Q: What does r²SCAN give for tetragonal Fe₄Ni₁₅Zn (No. 123)?
A: The principal EFG component V_zz at the Zn site is 0.30 ×10²¹ V/m², the electric field gradient asymmetry η at the zinc nucleus is 0.00, the magnitude of C_Q(Zn) is 0.896 MHz and the highest zero-field quadrupole resonance frequency of the Zn nuclei is 0.269 MHz.

Task: estimate the r²SCAN result for rhombohedral Ba₂Cu₂RhO₆ (No. 166).
Answer: mass per unit volume 6.41 g/cm3

Task: estimate the r²SCAN result for monoclinic Sc₂CrFeSi₂C (No. 8).
Answer: mean atoms-in-molecules (AIM) basin volume for Sc 10.7 Å³, mean atoms-in-molecules (AIM) basin volume for Cr 11.4 Å³, mean atoms-in-molecules (AIM) basin volume for Fe 13.1 Å³, mean atoms-in-molecules (AIM) basin volume for Si 19.9 Å³ and mean atoms-in-molecules (AIM) basin volume for C 13.5 Å³

Q: What does r²SCAN with HSE06 band edges give for the C(As) defect in chalcopyrite CdSiAs₂ (No. 122) (in the growth that favours it most)?
A: The formation energy with the Fermi level at midgap is 2.10 eV.

Q: What does r²SCAN+U give for orthorhombic Ti₃O₄ (No. 47)?
A: The volume per atom is 11 Å³/atom.

Q: What does r²SCAN+rVV10 give for MoP(10-10)/Mg₂Ge(111)?
A: The minimum interfacial distance is 2.50 Å and the interface dipole barrier is 2.16 eV.

Task: estimate the r²SCAN+rVV10 result for monoclinic ordered Rb₁.₅Na₀.₅NpTe₃ (No. 12).
Answer: hull distance 27 meV atom⁻¹, crystal binding energy relative to isolated atoms 3.62 eV atom⁻¹, mass per unit volume 5.55 g/cm3 and ΔE_f with SOC -1.239 eV atom⁻¹

Q: What does r²SCAN+rVV10 give for monoclinic C₁₄H₈AgN₅ (No. 15)?
A: The band gap pressure coefficient is -114 meV/GPa, the calculated hydrostatic deformation potential of the gap (dE_g/dlnV) is 1.72 eV, the calculated dE_g^dir/d ln V is 1.50 eV and the bulk modulus (K) is 15.1 GPa.

Task: estimate the the study of a defect in HSE06 (with r²SCAN's lattice and size correction) result for interstitial H in CeSn3O8 (P2/c).
Answer: H_i donor depth below the CBM, calculated with the HSE06 hybrid functional 0.89 eV, distance of the deepest charge transition level from the closer band edge, calculated with HSE06 0.89 eV and formation energy of interstitial H⁺ at the valence band maximum (HSE06, relative to H₂ gas) -2.79 eV

Task: estimate the HSE06 result for Y3BiSe2 (P-3m1).
Answer: calculated band gap E_g 0.0 eV

Q: What does G0W0 and the Wannier-Mott model, for the lowest exciton, which may be dark or indirect give for CdIn2S4 (Fd-3m) (on the r2SCAN structure) (remark: estimated for the indirect exciton, with the direct one at 2.45 eV, and with the binding by the Wannier–Mott model)?
A: The calculated E_g,opt is 2.30 eV.
In experiments on CdIn2S4 (Fd-3m), the band gap is 2.28 eV (300 K, indirect, absorption).

Task: estimate the r²SCAN+rVV10 result for a-C₄₀Si₃₉H₂₁ (2.234 g/cm3) (remark: a learned potential made the glass).
Answer: Young modulus 165.580 GPa, average bond distance 1.924 Å, E_form 0.115 eV atom⁻¹ and mean normal stress (positive in compression) -7.286 GPa

Task: estimate the r²SCAN+U+rVV10 result for monoclinic Ca₂PbVCl₈ (No. 10).
Answer: hull distance 49 meV atom⁻¹, mass per unit volume 3.23 g/cm3 and ΔE_f with SOC -2.044 eV atom⁻¹

Task: estimate the GGA-PBEsol result for tetragonal Sr₄PbS₅ (No. 139).
Answer: lowest zone-center optical phonon frequency (negative if imaginary) 39.11 cm⁻¹, average ε_∞ 6.599 and mean long-wavelength refractive index 2.569

Q: What does r²SCAN give for laurionite-type Pb(OH)I?
A: The static dielectric constant ε_0 is 25.

Task: estimate the r²SCAN result for tetragonal YPt₄In₆ (No. 121).
Answer: interband part of Im ε(ω) at a photon energy of 3 eV 18 and interband part of Im ε(ω) at a photon energy of 5 eV 6.8

Q: What does PBEsol + SOC give for hexagonal Ca₃AuIn₃Ge₂ (No. 189)?
A: The energy of the highest-frequency phonon mode is 25 meV.

Q: What does r²SCAN give for monoclinic KSr₂Si₄O₁₀F (No. 14)?
A: The net magnetization is 0.0 μ_B/atom.

Task: estimate the TM result for monoclinic Ti₂Sn₂O₇ (No. 12).
Answer: average electron effective mass 0.23 m_e

Task: estimate the r²SCAN+U result for monoclinic MnGa₂F₆ (No. 15).
Answer: highest lattice vibrational frequency 634 cm⁻¹, highest zone-center longitudinal optical phonon frequency 631 cm⁻¹, mean vibrational frequency 259 cm⁻¹, Debye temp. (from avg. phonon frequency) 496 K, largest gap in the phonon spectrum 128 cm⁻¹ and zero-point energy (ZPE) 48.1 meV atom⁻¹

Task: estimate the r²SCAN result for cubic Rb₄NaHg₃F₁₂ (No. 229).
Answer: net magnetization 0.1 μ_B/atom

Q: What does r²SCAN give for monoclinic PtIn (No. 12) (at 300 K) (remark: metallic, and in good metals electrons carry most of the heat; the lattice part leaves out scattering by electrons, so may be too high)?
A: The phonon thermal conductivity in the a direction inside one 100 nm grain is 0.99 W/m-K, the κ_L ∥ b (within one 100 nm grain) is 1.2 W/m-K and the lattice thermal conductivity κ_L of an individual 100 nm crystallite along the c axis is 0.87 W/m-K.

Task: estimate the r²SCAN result for orthorhombic HfTa₂Fe₃Sb₃ (No. 44) (wavelength: 827, thickness: 10).
Answer: b* -2, chroma C* 3, solar absorptance α_s (flat surface) 56 %, visible light transmittance of a film 10 nm thick 19 %, photon-energy span of the hyperbolic band 0.00 eV and reflectivity difference ΔR between polarisations at λ = 827 nm 3 points

Task: estimate the HSE06 result for monoclinic TiCrN₂ (No. 12) (remark: doubtful).
Answer: highest spin moment of any atom 2.655 Bohr magnetons

Task: estimate the r²SCAN result for the (11-21) surface of La2Zn6Ge3 (P-62m) (ending in Zn over Ge).
Answer: E_vac − E_F 4.2 eV

Q: What does r²SCAN+U give for CoHfF6 (R-3) (at 300 K)?
A: The heat-carrier mean free path (median) is 9.2 nm, the median v_g of heat-carrying phonons is 2.3 km s⁻¹ and the median lifetime of heat-carrying phonons is 4.0 ps.

Q: What does r²SCAN give for tetragonal U₂Co₂Al (No. 127)?
A: The U 6d partial density of states at the Fermi level per eV per U atom is 0.36, the U 5f partial density of states at the Fermi level per eV per U atom is 1.14, the Co 3d partial density of states at the Fermi level per eV per Co atom is 0.31 and the Al 3p partial density of states at the Fermi level per eV per Al atom is 0.24.

Q: What does r²SCAN+U give for the monoclinic Sr₄ScMoO₈ (001) surface (No. 10) (terminated by 2 O, with 2 Sr beneath)?
A: The change in distance of the outermost O atoms from the slab midplane on relaxation is -0.05 Å.

Task: estimate the r²SCAN result for trigonal KAgTiF₆ (No. 149).
Answer: lowest zone-center optical phonon frequency (negative if imaginary) -28.71 cm⁻¹, average ε_∞ 2.219, mean long-wavelength refractive index 1.490 and extraordinary minus ordinary refractive index -0.102

Q: What does r²SCAN give for rhombohedral Ba₄Nb₂WO₁₂ (No. 160) (remark: signs depend on the cell's orientation)?
A: The r22 Pockels coefficient is 3.00 pm/V, the r33 Pockels coefficient is 2.13 pm/V, the r51 Pockels coefficient is 1.62 pm/V and the r13 Pockels coefficient is 0.35 pm/V.

Task: estimate the r²SCAN+rVV10 result for YPt₃(111)/Sc₂C(0001).
Answer: work of separation 3.76 J m⁻², minimum interfacial distance 2.73 Å and contact potential 0.15 eV

Task: estimate the r²SCAN result for La2Pt3AuGe4 (P-4m2).
Answer: n(Au 5d) per atom summed over filled states 9.5, Au 5d-band center vs. E_F (occupied states) -5.19 eV, n(Ge 4s) per atom summed over filled states 1.4, Ge 4s-band center vs. E_F (occupied states) -9.09 eV, n(Ge 4p) per atom summed over filled states 2.8 and Ge 4p-band center vs. E_F (occupied states) -3.64 eV